Calculated properties

- rhombohedral Be3Cd2S2Te3 in R3m: HLE17 electron effective mass m* 0.29 m0
- (100) orthorhombic CoCaSrF7 surface in Pnma, outermost layer F, subsurface CaF4, from the bulk band edges: r²SCAN+U VBM depth below vacuum 8.66 eV
- rhombohedral Ga2SrAs2O7 in R32: r²SCAN calculated direct band gap 4.59 eV
- spinel Rh2MnO4: r²SCAN+U net spin moment 0.00 μ_B/atom